| formula | space group | case | theory | remark | result |
|---|---|---|---|---|---|
| Li2MnSnS4 | Pc | - | r2SCAN | - | hole band mass in a direction inclined at 18° to [001] 3.2 m_0; hole effective mass m_h* at 18° from the (100) normal 6.3 m_0; m_h* (∥ b) 7.0 m_0 |
| Fe2B2O5 | P-1 | - | the RPA on the spins' coupling (on r2SCAN+U's orbitals) | too small to rank the orders | E_AFM − E_FM (RPA) -3 meV per magnetic atom |
| NH4(H2O2)F | Pnma | - | r2SCAN with spin–orbit coupling | - | SOC-induced valence-band spin splitting 0.00 meV; valence-band linear Rashba/Dresselhaus spin-splitting coefficient 0.00 eV Å; SOC-induced conduction-band spin splitting 0.00 meV; conduction-band spin-splitting constant α 0.00 eV Å |
| KAuO2 | Pmmm | - | r2SCAN | - | principal EFG component V_zz at the K site 1.36 ×10²¹ V/m²; η_Q(K) 0.34; K quadrupolar coupling constant C_Q (absolute value) 1.99 MHz; highest pure quadrupole resonance frequency of potassium 1.01 MHz; principal EFG component V_zz at the O site -14.7 ×10²¹ V/m²; η_Q(O) 0.36 |
| La2HfN2Se2 | I4/mmm | - | r2SCAN | - | high-frequency dielectric constant 8.64; index of refraction (n) 2.94; birefringence Δn 0.047; below-gap reflectance 0.242; electronic polarizability 24.2 Å³ per formula unit; frequency of the highest polar LO mode 625 1/cm |
| BaPt4As6 | C2/c | temperature: 600 K | r2SCAN | - | lattice thermal conductivity κ_L 4.4 W m-1 K-1; k_L (no isotope scattering) 4.4 W m-1 K-1; lattice thermal conductivity at a grain size of 100 nm 2.8 W m-1 K-1; lattice component of thermal diffusivity 2.2 mm²/s; constant-volume heat capacity 2.03 MJ/(m³ K); mode-heat-capacity-weighted average anharmonic linewidth as a percentage of frequency 1.0 |
| CrPd9Sn2 | P4/mmm | - | r2SCAN | - | Cr–Pd nearest-neighbor distance 2.76 Å; NN Pd–Pd separation 2.76 Å; Pd–Sn nearest-neighbor distance 2.81 Å |
| amorphous InGaZnO4 | - | substitutional Ba on the In site (Ba_In) | HSE06 | this method missed its lab check; a learned potential made the glass | standard deviation over sites of the vertical charge transition level above the VBM, charge 0 to -1 0.55 eV |